{"formula": "BeZnS2", "sg": "P-4m2, tetragonal", "xc": "DFT-LDA", "CBM effective mass [m0]": 0.40}